Calculated properties

When Rh4Zn (space group I4/m) is calculated with r²SCAN, the density of states at the Fermi level is 0.91 per eV per atom.